r2SCAN+D4 gives RbBa2BiO5 (Immm) a unit cell volume (Z = 2) of 340.6 Å³.
r2SCAN gives Ba2CuAu6Bi (C2/m) a unit cell volume (Z = 2) of 519.0 Å³.
PET-OMAD-S (machine-learned potential) predicts that CrB4 (Immm, No. 71) has a unit cell volume (10 atoms) of 72.88 Å³ and a volume per atom of 7.287 Å³.
r2SCAN gives Ba2Ag2Zn15 (R-3m, No. 166) a unit cell volume (hexagonal axes, 57 atoms) of 1014 Å³.
r2SCAN predicts that ordered Mg0.25Cd0.5Zn0.25Te0.25S0.75 (Cm, No. 8) has a unit cell volume of 406.3 Å³ and a number of atoms in the cell of 16.
r2SCAN predicts that Ta4CoSi (P4/mbm, No. 127) has a unit cell volume of 376.8 Å³ and a number of formula units Z of 4.
r2SCAN gives RhIrO4 (I41md) a unit cell volume (24 atoms) of 251.8 Å³.
PET-MAD-S 1.6 (machine-learned potential) predicts that WO2 (Fm-3m, No. 225) has a unit cell volume of 115.4 Å³ and a number of formula units Z of 4.
EAM (force field) predicts that TiCo7Ni (Imm2, No. 44) has a unit cell volume of 211.8 Å³ and a number of atoms in the cell of 18.
PET-OMAD-S (machine-learned potential) gives NbInN2 (P4/mmm, No. 123) a unit cell volume (Z = 1) of 46.53 Å³ and a volume per atom of 11.63 Å³.
HSE06 predicts that In2Ga3P5 (Cm, No. 8) has a unit cell volume of 446.8 Å³ and a number of formula units Z of 2.
r2SCAN+rVV10 gives CsBaCl3 (Pnma, No. 62) a unit cell volume (20 atoms) of 703.4 Å³.
LDA gives ordered Cd0.75Zn0.25S (Amm2, No. 38) a unit cell volume (16 atoms) of 355.6 Å³ and a volume per atom of 22.23 Å³.
PBE+U gives LiBiMnO4 (Imma, No. 74) a unit cell volume (Z = 4) of 384.7 Å³.
MACE-MPA-0 (machine-learned potential) gives Fe3Co4Ni5 (Pmmm) a unit cell volume of 134.8 Å³ and a number of formula units Z of 1.
r2SCAN+D3(BJ) gives In2Sb2TeSe5 (Pm, No. 6) a unit cell volume of 274.0 Å³ and a number of formula units Z of 1.